Computed values

PbLa2Br2 in R-3m
functional: hybrid DFT (HSE06)
calculated band-gap energy: 0.50 eV